Calculated properties

Interstitial H in SrNb8O14 [Pbam] was studied in a hydrogen-like model (on r2SCAN's band mass) (remark: a hydrogen-like estimate), where its HSE06 donor charge transition level below the conduction band minimum equals 0.03 eV and its HSE06 energy separation between the deepest defect level and the nearest band edge equals 0.03 eV.
Within the study of a defect in HSE06 (with r2SCAN's lattice and size correction), O vacancy in BaSrAlSbO6 [F-43m] is found to have a HSE06 donor charge transition level below the conduction band minimum of 1.59 eV and a depth of the deepest anion vacancy level from the nearest band edge (HSE06) of 1.61 eV.
A vacancy on the S sublattice in SiTeS [#14] was studied in the study of a defect in HSE06 (with r2SCAN+rVV10's lattice and size correction), where its HSE06 donor charge transition level below the conduction band minimum equals 2.70 eV, its defect acceptor charge transition level (CTL) relative to E_V from the HSE06 hybrid functional equals 2.42 eV and its ΔE between deepest V_S level and nearest band edge (HSE06) equals 0.29 eV.
A substitutional Ni dopant in gamma-orthorhombic B was studied in the study of a defect in HSE06 (with r2SCAN's lattice and size correction), where its HSE06 donor charge transition level below the conduction band minimum equals 1.09 eV, its defect acceptor charge transition level (CTL) relative to E_V from the HSE06 hybrid functional equals 1.65 eV and its HSE06 energy separation between the deepest defect level and the nearest band edge equals 1.09 eV.
Within the study of a defect in HSE06 (with r2SCAN+rVV10's lattice and size correction), the H interstitial in Cu2GeI4 [#164] is found to have a HSE06 donor charge transition level below the conduction band minimum of 1.86 eV, a defect acceptor charge transition level (CTL) relative to E_V from the HSE06 hybrid functional of 0.48 eV, a HSE06 energy separation between the deepest defect level and the nearest band edge of 0.48 eV and a HSE06 defect formation energy of interstitial hydrogen in the +1 charge state (Fermi level at the VBM, H2 gas reservoir) of 1.80 eV.
Within a hydrogen-like model (on r2SCAN+rVV10's band mass), a Ga dopant on a Zn site in Zn4TeSe3 [#160] (remark: a hydrogen-like estimate) is found to have a HSE06 donor charge transition level below the conduction band minimum of 0.02 eV and a HSE06 energy separation between the deepest defect level and the nearest band edge of 0.02 eV.
Within the study of a defect in HSE06 (with r2SCAN+rVV10's lattice and size correction), the H interstitial in Cs2MnAl(CN)6 [#225] is found to have a HSE06 donor charge transition level below the conduction band minimum of 2.74 eV, a defect acceptor charge transition level (CTL) relative to E_V from the HSE06 hybrid functional of 1.75 eV, a HSE06 energy separation between the deepest defect level and the nearest band edge of 1.75 eV and a HSE06 defect formation energy of interstitial hydrogen in the +1 charge state (Fermi level at the VBM, H2 gas reservoir) of 0.90 eV.